{"compound": "I41/a CaMoO4(001) on P43212 ZnP2(001)", "method": "r2SCAN+rVV10 with HSE06 band edges", "valence band offset of CaMoO4 with respect to ZnP2 [eV]": -3.68, "conduction band offset of CaMoO4 with respect to ZnP2 [eV]": -0.98}
{"compound": "Zn4P6N12S", "space_group": "I-43m", "method": "GW (G₀W₀@r2SCAN)", "calculated VBM–CBM gap [eV]": 6.26}
{"compound": "wurtzite CdSe", "space_group": "P63mc", "system": "titanium replacing cadmium, 12.5% Ti doping", "method": "r2SCAN", "net spin magnetic moment per cell [Bohr magnetons]": 1.969, "largest local spin magnetic moment μ_spin [Bohr magnetons]": 1.569}
{"compound": "Sr2CaP2", "space_group": "Cmc21", "method": "r2SCAN+rVV10 and r2SCAN", "centre wavenumber of the strongest Raman band [1/cm]": 178, "percentage of the total Raman spectral area in the strongest line": 13, "scattering efficiency of the strongest Raman line [×10⁻⁹ per cm per sr]": 120, "Raman efficiency (total) [×10⁻⁹ per cm per sr]": 890, "average ion-clamped dielectric constant": 6.37}
{"compound": "V9Mn2", "space_group": "C2/m", "method": "r2SCAN", "B0 [GPa]": 214}
{"compound": "PrCoGe3", "space_group": "I4mm", "method": "r2SCAN", "remark": "metallic, and in good metals electrons carry most of the heat", "electronic contribution to the thermal conductivity at 300 K (Wiedemann–Franz law) [W/(m K)]": 26, "K/μ": 1.82, "longitudinal sound velocity [km/s]": 4.90, "transverse wave speed cT [km/s]": 2.76, "Debye sound velocity vD [km/s]": 3.07, "TD [K]": 346, "minimum phonon thermal conductivity [W/(m K)]": 0.83}
{"compound": "Hf2Se3S", "space_group": "P-3m1", "method": "r2SCAN and r2SCAN+rVV10", "highest polar LO phonon frequency [1/cm]": 297}
{"compound": "Fe3TiSb2(PO4)6", "space_group": "P1", "method": "r2SCAN+U", "logarithmic volume derivative of the magnetic moment": 0.01, "bulk modulus −V(∂P/∂V) [GPa]": 60.6}
{"compound": "Zr2AlSi(111) slab", "space_group": "Amm2", "method": "r2SCAN", "specific surface energy [J/m^2]": 1.79}
{"compound": "Si", "system": "silver substitutional, at the defect's most favorable μ limit", "method": "r2SCAN with HSE06 band edges", "E_f(q = +1, EF = E_VBM) [eV]": 2.26, "E_f(q = 0, EF = E_VBM) [eV]": 2.73, "E_f(q = -1, EF = E_VBM) [eV]": 3.54, "E_f(q = -2, EF = E_VBM) [eV]": 4.82, "E_f(q = -3, EF = E_VBM) [eV]": 6.81}
{"compound": "UFeSe3", "space_group": "Cmcm", "method": "PET-OMat-S (machine-learned potential)", "volume per atom [Å³/atom]": 19.3}
{"compound": "Ni3Rh4Ge", "space_group": "I4/mmm", "method": "r2SCAN", "modulus of rigidity [GPa]": 81.6, "Young's modulus (Y) [GPa]": 218, "Poisson's ratio": 0.34, "density [g/cm^3]": 10.7, "bulk modulus −V(∂P/∂V) [GPa]": 222, "universal elastic anisotropy (AU)": 1.4}
{"compound": "Ba2PbYCu3O7", "space_group": "Cm", "method": "HSE06", "calculated VBM–CBM gap [eV]": 2.06}
{"compound": "double perovskite Ca2FeTaO6", "system": "at T = 600 K", "method": "r2SCAN+U", "ω at 50% κph accumulation (100 nm grains) [1/cm]": 84, "ω at 90% κph accumulation (100 nm grains) [1/cm]": 306}
{"compound": "MnP2S6", "space_group": "C2/c", "method": "r2SCAN", "conduction-band density-of-states effective mass [m_e]": 3.5, "CB effective density of states at 300 K [cm^-3]": 1.7e+20, "energy separation to the next conduction band of the same spin [eV]": 0.01, "mh* [m_e]": 2.0, "DOS effective mass m*_DOS (holes) [m_e]": 2.2, "NV (300 K) [cm^-3]": 8.5e+19}
{"compound": "LaIr2GaSi", "space_group": "P4/nmm", "method": "r2SCAN", "density of states at the Fermi energy [per eV per atom]": 0.62}
{"compound": "AgLiCdO2", "space_group": "C2/m", "method": "MACE-MPA-0+D3(BJ) (machine-learned potential)", "lowest optical phonon frequency at Γ (imaginary shown as negative) [1/cm]": -35.63}
{"compound": "SrZn2P2(10-12) slab", "space_group": "P-3m1", "system": "P termination above Zn, from the bulk band edges", "method": "HSE06", "surface EA [eV]": 3.05}
{"compound": "Y2O2Te", "space_group": "I4/mmm", "system": "at 2.5 GPa", "method": "PBEsol", "remark": "without LO-TO splitting", "maximum zone-center phonon frequency (no LO-TO splitting) [1/cm]": 531}
{"compound": "Sc2MoO6", "space_group": "P321", "method": "r2SCAN", "modulus of rigidity [GPa]": 71, "Young's modulus (Y) [GPa]": 186}
{"compound": "Ag2MgGeO4", "space_group": "I-4", "system": "(001) surface, ending in half a plane of AgMg over 2 O, from the bulk band edges", "method": "r2SCAN", "surface EA [eV]": 5.48}
{"compound": "YInO3", "space_group": "P63cm", "system": "XPS O 1s signal, reference: IrO2, in space group 136", "method": "r2SCAN", "core-level binding energy referenced to the VBM [eV]": 527.77, "core-level shift [eV]": -2.23, "initial-state shift [eV]": -3.72, "relaxation contribution to the binding energy shift [eV]": 1.49}
{"compound": "K2Ni3F8", "space_group": "C2/m", "method": "r2SCAN+U", "net spin moment [μB/atom]": 0.46}
{"compound": "TaW2C3", "space_group": "P-62m", "method": "r2SCAN", "net spin moment [μB/atom]": 0.00}
{"compound": "HfSi2O6", "space_group": "C2/c", "system": "at 600 K", "method": "r2SCAN", "phonon frequency below which 50% of the heat is carried [1/cm]": 69, "phonon frequency below which 90% of the heat is carried [1/cm]": 358}
{"compound": "Nd3Si2S8I", "space_group": "C2/c", "system": "at T = 300 K", "method": "r2SCAN", "median mean free path of heat carriers [nm]": 22, "median speed of heat-carrying phonons [km/s]": 2.2, "median relaxation time of heat-carrying phonons [ps]": 8.8}
{"compound": "Fe6O7F5", "space_group": "C2", "system": "at T = 300 K", "method": "r2SCAN+U", "median group velocity of heat-carrying phonons along the direction of lowest thermal conductivity [km/s]": 2.0, "median τph (heat carriers, lowest-κ direction) [ps]": 5.1}
{"compound": "pyrochlore Y2Pt2O7", "system": "positive charge carriers (holes)", "method": "r2SCAN + spin-orbit coupling", "remark": "The holes are so heavy that they may hop rather than move in bands, which the calculation assumes", "600 K Seebeck coefficient when doped to 1e+18 carriers per cubic centimeter [uV/K]": 836, "600 K Seebeck coefficient when doped to 1e+19 carriers per cubic centimeter [uV/K]": 637, "600 K Seebeck coefficient when doped to 1e+20 carriers per cubic centimeter [uV/K]": 439, "600 K Seebeck coefficient when doped to 1e+21 carriers per cubic centimeter [uV/K]": 241}
{"compound": "KCeAuS3", "space_group": "Cmcm", "method": "r2SCAN+rVV10", "B0 [GPa]": 36}
{"compound": "C11H14Cl3NO6", "space_group": "P21", "method": "r2SCAN+rVV10", "volume per atom [Å³/atom]": 10.1}
{"compound": "Fe5CoAl6", "space_group": "P2/m", "method": "r2SCAN", "B0 [GPa]": 120}
{"compound": "KNaSrCl4", "space_group": "Imma", "method": "r2SCAN+rVV10", "b-axis hole effective mass [m_e]": 3.6, "effective mass of holes in the c direction [m_e]": 6.6}